DFT results

We ran MACE-MPA-0 (machine-learned potential) on Zr2Pt3Al (R-3m) and found that its ΔH<sub>f</sub> is -0.99 eV/atom.

When infinite-layer SrCuO<sub>2</sub> (P4/mmm) is calculated with DFT (r2SCAN), the ΔH<sub>f</sub> is -1.93 eV/atom.

We ran r2SCAN+rVV10 on BeSnP<sub>2</sub> (I-42d) and found that its ΔH<sub>f</sub> is -0.30 eV/atom.

When PaOBr<sub>3</sub> (C2/m) is calculated with r2SCAN+rVV10, the ΔH<sub>f</sub> is -2.27 eV/atom.

When Ca2Ir4InSi3 (P-4m2) is calculated with vdW-DF3-opt2 (remark: doubtful: it includes the strain energy of another functional's geometry), the ΔH<sub>f</sub> is -0.72 eV/atom.

When Fe<sub>2</sub>Pd<sub>5</sub>Pt<sub>2</sub> (C2/m) is calculated with DFT (r2SCAN), the ΔH<sub>f</sub> is -0.21 eV/atom.

When Mn<sub>4</sub>C<sub>3</sub>O (Cmmm) is calculated with hybrid DFT (HSE06) (remark: doubtful: it includes the strain energy of another functional's geometry), the ΔH<sub>f</sub> is -0.01 eV/atom.

When BaScCuTe<sub>3</sub> (P2<sub>1</sub>/m) is calculated with AM05 (remark: doubtful: it includes the strain energy of another functional's geometry), the ΔH<sub>f</sub> is -1.16 eV/atom.

We ran DFT (r2SCAN) on Li<sub>2</sub>Ca<sub>2</sub>IrO<sub>6</sub> (C2/m) and found that its ΔH<sub>f</sub> is -2.05 eV/atom.

When SmRu<sub>3</sub>B<sub>2</sub> (P6/mmm) is calculated with DFT (r2SCAN), the ΔH<sub>f</sub> is -0.48 eV/atom.

We ran PBEsol+D3(BJ) on Mg<sub>2</sub>AgO<sub>6</sub>Br (R3) (remark: doubtful: it includes the strain energy of another functional's geometry) and found that its ΔH<sub>f</sub> is -0.96 eV/atom.

When AgBSe<sub>2</sub> (I-42d) is calculated with DFT (r2SCAN), the ΔH<sub>f</sub> is -0.13 eV/atom.

We ran r2SCAN+rVV10 on PdGa2Se4 (Fd-3m) and found that its ΔH<sub>f</sub> is -0.37 eV/atom.

We ran vdW-DF-cx on Cd<sub>4</sub>As<sub>2</sub>I<sub>3</sub> (Pa-3) and found that its ΔH<sub>f</sub> is -0.32 eV/atom.

We ran DFT (r2SCAN) on Li<sub>5</sub>NIBr (Imm2) and found that its ΔH<sub>f</sub> is -1.02 eV/atom.

We ran DFT (r2SCAN) on CaIn2O4 (Fd-3m) and found that its ΔH<sub>f</sub> is -2.25 eV/atom.